crystal & space group & case & theory & remark & result \\
\hline
BaCaMo4O8 & Amm2 & - & PBEsol & - & frequency of the lowest Γ-point optical mode (negative values denote imaginary frequencies) 83.75 cm-1 \\
(310)-oriented La2SbTe2 surface & Ibam & - & r²SCAN+rVV10 & - & surface energy 0.62 J/m^2 \\
amorphous Si20C60N20 (at.%, 3.125 g/cc) & - & - & r²SCAN+rVV10 & a learned potential made the glass & Young's modulus 383 GPa; average coordination number Z 3.54; average bond length 1.621 Å; formation energy E_f 0.0745 eV/atom; pressure 12 GPa \\
SrIn2Se4 & Fddd & - & r²SCANh & - & magnetization M 0.00 μB/atom \\
(110)-oriented CuGaMg4 surface & I422 & terminated by a half layer of Mg over Mg & r2SCAN & - & average surface energy of the two slab faces 0.89 J/m^2; average tensile surface stress (τ11 + τ22)/2 0.9 N/m \\
Ca3Ce2N6Np & C2/m & - & r2SCAN & - & ΔHf -1.52 eV/atom \\
CuRh2Sb & Fm-3m & 121Sb Mössbauer parameters & r2SCAN & - & Sb isomer shift relative to InSb 3.39 mm/s; Sb quadrupole coupling constant 0.00 mm/s \\
Hf0.975Si0.025O2 & P21/c & configurationally random alloy & r2SCAN & - & avg. NN spacing (Hf–O) 2.15 Å; avg. NN spacing (Si–O) 2.04 Å \\